First-principles data

crystal  space group  system  functional  remark  result
TiTa2C2  Immm  -  SevenNet-0 (machine-learned potential)  -  shear modulus (Hill average) 104.0 GPa; Young's modulus (Hill average) 269.7 GPa; Poisson's ratio (Hill average) 0.297; longitudinal speed of sound in a polycrystal 5.636 km/s; transverse speed of sound in a polycrystal 3.029 km/s; elastic Debye temperature 431.4 K
Sr2ZnCd3Ga2Si2  C2  -  DFT-r2SCAN  without LO-TO splitting  highest zone-center phonon 321 cm⁻¹
TcKRbBr6  P-31c, #163  -  r²SCAN+rVV10  -  hole mass (in the ab plane) 22 m_e; hole mass (along c) 5.7 m_e
β-gallium(III) oxide  -  (Zn_Ga + Al_Ga) complex  DFT-HSE06  -  binding energy (positive if they attract) (Al_Ga(0) + Zn_Ga(+1) → Al_Ga–Zn_Ga(+1)) 0.03 eV; binding energy (positive if they attract) (Al_Ga(0) + Zn_Ga(0) → Al_Ga–Zn_Ga(0)) 0.01 eV; binding energy (positive if they attract) (Al_Ga(0) + Zn_Ga(-1) → Al_Ga–Zn_Ga(-1)) 0.03 eV